Calculated properties

Cs3ClBr2 (P-3m1) | PBEsol+D3(BJ) | theoretical lowest direct bandgap 4.386 eV
Pt3Pb on InP(001) | DFT-r2SCAN | γ_int -0.71 J m-2